First-principles data

4H-silicon carbide | MS2 | conventional cell volume (8 atoms): 83.12 Å³